Simulation summary

r2SCAN+rVV10 predicts that Ba7O4I6 (C2/m) has a mass per unit volume of 5.11 g/cm³, a formation energy with respect to competing phases of 97 meV/atom and a cohesive energy per atom of 4.55 eV atom⁻¹.
r2SCAN, of the electrons alone, at long wavelengths gives verneite (Na₂Ca₃Al₂F₁₄) a linear birefringence of 0.000 and a refractive index n of 1.410.
r²SCAN gives Cs₃In₄Ga₅ (I-4m2, tetragonal) a calculated Kane energy E_P of the lowest direct interband transition of 1.44 eV and a calculated offset of the absorption edge above E_g of 0.22 eV.
vdW-DF3-opt2 gives vacancy-ordered double perovskite rubidium hexabromostannate a formation energy from the elements of -1.23 eV atom⁻¹.
GGA-PBE gives beta-lithium aluminide (Fd-3m, cubic) a DOS near E_F (about ±0.2 eV) of 0.175 states/eV per atom and a mean magnitude of the group velocity on the Fermi surface of 5.507 10⁵ m/s.
GGA-PBEsol gives cubic titanium dihydride (pressurized to 6 GPa) a DOS near E_F (about ±0.2 eV) of 0.541 states/eV per atom, a mean magnitude of the group velocity on the Fermi surface of 2.001 10⁵ m/s, a ħω_p (directional average) of 3.039 eV and a directionally averaged resistivity–mean free path product of 10.43 10⁻¹⁶ Ω m².
r²SCAN predicts that TaNbC (P3m1) has a lowest optical phonon frequency at Γ (imaginary shown as negative) of 142.6 cm^-1.
r2SCAN+rVV10 predicts that K₃Au₃P₂ (R-3m, rhombohedral) has a lowest zone-centre optical mode frequency of 45 cm^-1 and a maximum phonon frequency ω_max at Γ (with NAC) of 348 cm^-1.
r²SCAN predicts that AlTiCN (R3m, rhombohedral) (in the unit cell of AlZrCN) has a nearest-neighbor distance averaged over all atoms of 2.145 Å and a mean distance between the titanium site and the 6 closest atoms of 2.236 Å.
Experimentally, Cr (Im-3m) has a bulk modulus of 160 GPa (298 K). GGA-PBEsol predicts that Cr (Im-3m) has a K_0 of 284 GPa.
GGA-PBE gives cubic terbium dihydride a K_0 of 82 GPa.
GGA-PBE predicts that antifluorite magnesium germanide (Fm-3m, cubic) has a lowest optical phonon frequency at Γ (imaginary shown as negative) of 208.3 cm^-1.